Simulation summary

formula	space group	system	theory	remark	hole mass (harmonic mean over directions) [m_e]
Al3In2P5	R3m, No. 160	-1% biaxial strain in the (0001) plane	LDA	-	0.287
Sn4HfSe10	P-3m1, No. 164	-	rVV10	doubtful: the gap is so narrow that the bands may be inverted	0.500
Ga2Ba3O6	R-3c, No. 167	-	r2SCAN	-	2.979
CH4N2Se	P-421m	+3% biaxial strain in the (001) plane, other dimensions held	r2SCAN+D4	doubtful	2.419
ZnC4H4Se2S2	C2, No. 5	-	PBEsol	doubtful	2.651
FrCsPtH2	P4/mmm	2 + 2 superlattice	vdW-DF2	doubtful	3.049
GaNaSi	P6_3/mmc, No. 194	-	rSCAN	-	0.191
BeZnTe2	I-42d	-	PBEsol+D3	-	0.250
NbRb3O4	I-42m, No. 121	+4.5% biaxial strain in the (100) plane, other dimensions held	PBEsol	doubtful	4.245
WV2O8	Cmm2, No. 35	-	PBEsol	-	1.857
Sc2Sr3O5Te	P4/mmm, No. 123	-	TASK	-	0.658
InKAs	C2/m, No. 12	-	MS0	-	0.776